[AMSET without the carriers' screening of phonons (r2SCAN's bands fitted to HSE06's, with spin-orbit coupling)] Ba2AgAsTe [P6_3/mmc], temperature: 300, bands: hse06, carriers: holes, doping: 19: AMSET-predicted Seebeck coefficient α at nh = 10¹⁹ cm⁻³ and T = 300 K = 138 uV/K, maximum p-type power factor at 300 K from AMSET = 1.9 μW/(cm K²), p-type PF_max (AMSET, best axis, 300 K) = 2.6 μW/(cm K²), AMSET peak σS² along the most favorable axis divided by σS² along the least favorable axis at equal p-type doping and 300 K = 5.9, maximum p-type thermoelectric figure of merit at 300 K (assumed κL) = 0.05